First-principles data

[PBEsol] Au3Sn [P63/mmc]: unit-cell volume = 149.4 Å³, number of formula units Z = 2, volume per atom = 18.68 Å³
[HSE06] NY3Zn [Pmmm]: unit-cell volume = 109.6 Å³, number of formula units Z = 1